Simulation summary

insoluble anhydrite (calcium sulfate) | DFT (r2SCAN) | ρ_calc 2.97 g/cm³ | energy relative to competing phases -255 meV/atom | cohesive energy Ec 5.13 eV atom⁻¹ [measured: density = 2.93 g/cm³ (anhydrite), cohesive energy = 2887.8 kJ/mol (298 K, standard enthalpy of atomisation)]
phenacite-type ZnLiAsO4 | DFT (r2SCAN) | elastic modulus c11 114 GPa | elastic modulus c12 68.2 GPa | elastic modulus c13 47.7 GPa | elastic modulus c33 154 GPa | elastic modulus c44 23.6 GPa | elastic modulus c14 1.0 GPa
Ca2Cr2O5 in Ima2 | r²SCAN+U | ratio of bulk modulus to shear modulus 2.12 | longitudinal speed of sound 7.57 km s⁻¹ | transverse speed of sound 4.08 km s⁻¹ | average speed of sound 4.55 km s⁻¹ | Debye temperature θD 588 K | κph,min 1.6 W m⁻¹ K⁻¹
Y5P4S in I4/m, tetragonal | DFT (r2SCAN) | interband contribution to ε2 at 0.5 eV 2.0 | interband contribution to ε2 at 0.75 eV 0.76 | interband contribution to ε2 at 1 eV 0.43 | interband contribution to ε2 at 1.25 eV 0.19 | interband contribution to ε2 at 1.5 eV 0.30 | interband contribution to ε2 at 2 eV 6.1
MnP-type nickel monosilicide, -1% strain applied along the [100] axis | hybrid DFT (HSE06) | lowest q = 0 optical phonon frequency ν_opt (minus sign if imaginary) 158.4 cm^-1
Pt(111)/ML PtSe2 junction | r²SCAN+rVV10 | energy per unit area to separate the interface into unrelaxed slabs 1.49 J/m2 | vertical distance between the monolayer and the surface 2.30 Å | contact work function 5.83 eV | change in E_vac after adding the 2D layer -0.699 eV
Sc2Y2La(100) in P4/mbm, tetragonal, 9.1 Å thin film | DFT (r2SCAN) | mean distance to the closest neighbouring atom 3.255 Å | extent of the slab's atomic coordinates along the surface normal 7.821 Å | shortest interatomic distance 3.063 Å
In2Sc4O9 in P-3c1, trigonal | PBE0 | total magnetic moment per atom 0.00 μ_B/atom